Computed values

AgIn (P6/mmm), Ag-site Li, 1 in 18; PET-MAD-S 1.6 (machine-learned potential); substitutional energy: -0.54 eV
ordered Mg₀.₅Zn₀.₅S (P4̄m2); r2SCAN; bulk-to-shear modulus ratio: 2.58; compressional wave velocity: 5.85 km s⁻¹; speed of sound (transverse waves): 2.96 km s⁻¹; mean sound velocity vm: 3.32 km s⁻¹; Debye characteristic temperature: 358 K; glass limit of κ_lat: 0.86 W/m·K
InGeSe (R3̄m); r²SCAN+rVV10; ⟨q_Bader⟩(In): 0.88 e; ⟨q_Bader⟩(Ge): -0.11 e; ⟨q_Bader⟩(Se): -0.77 e
P4/mbm Nb3Si2(110) on F-43m GaAs(110); r²SCAN+rVV10 (remark: this method failed a lab check: work of separation); interfacial work of separation: 2.57 J/m2
MnFeRuGa (Cm); r2SCAN; ⟨q_Bader⟩(Mn): 0.56 e; ⟨q_Bader⟩(Fe): 0.17 e; ⟨q_Bader⟩(Ru): -0.86 e; ⟨q_Bader⟩(Ga): 0.13 e
BaSeF (C2/m), (111) surface, ending in Se over F, from the bulk band edges; HSE06; surface ionization energy: 4.97 eV
ErNi₂Al₅ (Immm); r2SCAN; ΔEf: -0.59 eV per atom
TlAuBr₃ (Cmc2₁); r²SCAN+rVV10; thallium electric field gradient (Vzz): 5.22 ×10²¹ V/m²; η of the EFG at Tl: 0.22